Re5Ru2B4 (space group R-3m) was studied in r2SCAN, where its net moment equals 0.00 μB/formula unit.
YMnO2(BO3) (space group P212121) was studied in r²SCAN+U, where its net moment equals 0.00 μB/formula unit.
Within r2SCAN, La6SnGe2S14 (space group P3) is found to have a net moment of 0.00 μB/formula unit.
Mo2Mn3Si (space group P63/mmc) was studied in PBEsol (remark: the magnetic order is undecided), where its net moment equals 3.67 μB/formula unit.